Simulation summary

Crystal; Space group; Method; Permittivity at 633 nm (ε1); Permittivity at 633 nm (ε2)
Ca6Pb2N; Fm-3m; DFT-r2SCAN; 15; 17
intermetallic BaCu4Ga4; I4/m, No. 87; DFT-r2SCAN; -3.0; 30
titanium iron cobalt germanide TiFeCoGe; F-43m, No. 216; DFT-r2SCAN; 16; 17
intermetallic Y2Rh3Ga; R-3m, No. 166; DFT-r2SCAN; -1.7; 25
BaMg2ZnGa; I4mm; DFT-r2SCAN; -7.2; 20
intermetallic Mg5Au4Ga; P4/mmm, No. 123; DFT-r2SCAN; -30; 12
ScZrCuGa; F-43m; DFT-r2SCAN; -0.33; 17
Hf5MoRu4; P4/mmm; DFT-r2SCAN; 3.8; 26
intermetallic BaPd2Zn2; I4/mmm, No. 139; DFT-r2SCAN; -4.6; 13
platinum tin phosphide PtSnP; P2_1/c, No. 14; DFT-r2SCAN; 20; 17
Y2NiPt; P21/m; DFT-r2SCAN; -2.1; 18
scandium magnesium zirconium carbide ScMgZr2C; P4/mmm, No. 123; DFT-r2SCAN; 7.2; 15
intermetallic Mg8Pt2Cu; Immm, No. 71; DFT-r2SCAN; -11; 12
intermetallic MgTiPdIn; P4mm, No. 99; DFT-r2SCAN; 3.0; 21
intermetallic KAu4Sn2; I-4c2, No. 120; DFT-r2SCAN; -2.8; 18
Sr7Cu44As23; Fm-3m; DFT-r2SCAN; 9.6; 13
praseodymium zinc germanide Pr2Zn3Ge6; Cmcm, No. 63; DFT-r2SCAN; 9.0; 26
intermetallic Mg3Sn2; R-3c, No. 167; DFT-r2SCAN; 23; 13
intermetallic Y4ScAl5; P4/mmm, No. 123; DFT-r2SCAN; -2.3; 32
Ba2BiGaO6; Fm-3m; DFT-r2SCAN; 4.7; 1.7
SrAg2In2; I4/mmm; DFT-r2SCAN; -16; 8.9
intermetallic Cu2AuZn; P4/mmm, No. 123; DFT-r2SCAN; -12; 5.0
thallium scandium nitride TlSc3N2; P6_3/mmc, No. 194; DFT-r2SCAN; -0.25; 15
Cu2OSe; Cmcm, No. 63; DFT-r2SCAN; -4.5; 10
Ba2Ga2As2P; C2/m, No. 12; r²SCAN+rVV10; 9.3; 10
lanthanum tin phosphide La5Sn3P; P6_3/mcm, No. 193; DFT-r2SCAN; 8.9; 16
lanthanum hafnium platinum silicide La2HfPt4Si3; P-4m2, No. 115; DFT-r2SCAN; 2.8; 15
intermetallic SrCa5Au6; Cmmm, No. 65; DFT-r2SCAN; -4.4; 3.9
intermetallic MgGa8Al2; P-1, No. 2; DFT-r2SCAN; -53; 25
intermetallic Y4Mg3; I4/mmm, No. 139; DFT-r2SCAN; -1.5; 17
intermetallic AgAuZnGa; F-43m, No. 216; DFT-r2SCAN; -17; 26
AuIn7; Fm-3m; DFT-r2SCAN; -38; 18